formula, space group, method, Sommerfeld coefficient γ [mJ/(mol K²)]
KTiS2, R-3m, PBEsol+DMFT, 13.820